DFT results

Pt₂Rh₅Ru (I4/mmm) | r²SCAN | hyperbolic bandwidth 0.00 eV | interband ε_2 averaged over 800–2500 nm 100
La2Pd9In (Cmmm) | r²SCAN | hyperbolic bandwidth 0.00 eV | interband ε_2 averaged over 800–2500 nm 35
AgMg₄Sc₅ (P4/mmm) | r²SCAN | hyperbolic bandwidth 0.00 eV | interband ε_2 averaged over 800–2500 nm 22
YSc2Pd4In (R-3m) | r²SCAN | hyperbolic bandwidth 0.00 eV | interband ε_2 averaged over 800–2500 nm 33
AlPt₂Zr₂ (P4/mbm) | r²SCAN | hyperbolic bandwidth 0.00 eV | interband ε_2 averaged over 800–2500 nm 36
Hf₄C₂TeS (P-6m2) | r²SCAN | hyperbolic bandwidth 0.00 eV | interband ε_2 averaged over 800–2500 nm 32
PtPdCa (Imma) | r²SCAN | hyperbolic bandwidth 0.00 eV | interband ε_2 averaged over 800–2500 nm 34
YScS (Pmmn) | r²SCAN | hyperbolic bandwidth 0.00 eV | interband ε_2 averaged over 800–2500 nm 28